{"formula": "CrCoPt2", "sg": "P4/mmm", "case": "(111) surface", "xc": "r²SCAN", "*H2O adsorption energy ΔE from r2SCAN [eV]": -0.77, "*NH3 adsorption energy ΔE from r2SCAN [eV]": -1.15, "E_ads(H2O) − E_ads(NH3) (r2SCAN) [eV]": 0.39}